Simulation summary

At the DFT-r2SCAN level, BaSrMgWO6 in F-43m, No. 216 shows a bulk-to-shear modulus ratio of 1.61, a v_l of 6.13 km/s, a shear-wave speed c_s of 3.58 km/s, a Debye velocity of 3.97 km/s, a Debye temp. of 504 K and a κ_min of 1.3 W/m-K.
At the DFT-r2SCAN level, Hf2Al3 in P4/m, No. 83 (remark: metallic, and in good metals electrons carry most of the heat) shows a bulk-to-shear modulus ratio of 1.39, a v_l of 5.26 km/s, a shear-wave speed c_s of 3.19 km/s, a Debye velocity of 3.52 km/s, a Debye temp. of 400 K and a κ_min of 0.94 W/m-K.
According to DFT-r2SCAN, TmFe4Al8 in I4/mmm, No. 139 (remark: metallic, and in good metals electrons carry most of the heat) has a bulk-to-shear modulus ratio of 1.34, a v_l of 6.71 km/s, a shear-wave speed c_s of 4.10 km/s, a Debye velocity of 4.53 km/s, a Debye temp. of 554 K and a κ_min of 1.4 W/m-K.
According to DFT-r2SCAN, CuMnCr4Se8 in F-43m, No. 216 (remark: metallic, and in good metals electrons carry most of the heat) has a bulk-to-shear modulus ratio of 2.81, a v_l of 4.54 km/s, a shear-wave speed c_s of 2.23 km/s, a Debye velocity of 2.50 km/s, a Debye temp. of 271 K and a κ_min of 0.66 W/m-K.
At the DFT-r2SCAN level, Na2MgSn in P63/mmc shows a bulk-to-shear modulus ratio of 1.23, a v_l of 4.36 km/s, a shear-wave speed c_s of 2.72 km/s, a Debye velocity of 3.00 km/s, a Debye temp. of 296 K and a κ_min of 0.60 W/m-K.
At the DFT-r2SCAN level, HfTaSn in I4/mmm, No. 139 (remark: metallic, and in good metals electrons carry most of the heat) shows a bulk-to-shear modulus ratio of 3.58, a v_l of 3.91 km/s, a shear-wave speed c_s of 1.76 km/s, a Debye velocity of 1.99 km/s, a Debye temp. of 215 K and a κ_min of 0.55 W/m-K.
At the DFT-r2SCAN level, Ca2Ni4ZnGe3 in P-4m2, No. 115 (remark: metallic, and in good metals electrons carry most of the heat) shows a bulk-to-shear modulus ratio of 3.11, a v_l of 4.95 km/s, a shear-wave speed c_s of 2.35 km/s, a Debye velocity of 2.64 km/s, a Debye temp. of 312 K and a κ_min of 0.84 W/m-K.
According to DFT-r2SCAN, Li2AlO(BO3) in P2_1/c, No. 14 has a bulk-to-shear modulus ratio of 1.94, a v_l of 7.32 km/s, a shear-wave speed c_s of 4.05 km/s, a Debye velocity of 4.51 km/s, a Debye temp. of 621 K and a κ_min of 1.8 W/m-K.